Simulation summary

Within DFT-r2SCAN, orthorhombic Nb₂Ru₃Pt₃ (Pmmm, No. 47) is found to have an interband contribution to ε2 at 0.5 eV of 44, an interband contribution to ε2 at 0.75 eV of 37, an interband contribution to ε2 at 1 eV of 37, an interband contribution to ε2 at 1.25 eV of 35, an interband contribution to ε2 at 1.5 eV of 43 and an interband contribution to ε2 at 2 eV of 47.
Within r2SCAN+rVV10, the (110) surface of orthorhombic Al₂Te₂Se (Imm2, No. 44) (top layer Te, then Al, from the bulk band edges) is found to have a surface electron affinity of 3.7 eV.